Computed values

formula & space group & functional & Néel temperature [K] & mean-field transition temperature T_MF [K] & paramagnetic Curie–Weiss temperature [K] & width of the magnon spectrum [meV] & spin-wave velocity v_sw (maximum) [km s⁻¹] \\
\hline
C7H17Br2MnNO4 & P21 & r2SCAN+rVV10 & 0.79 & 4.3 & -4.9 & 0.42 & 0.26 \\
Co5CrO12 & P-1 & r2SCAN+U+rVV10 & 66 & 160 & 26 & 104 & 15 \\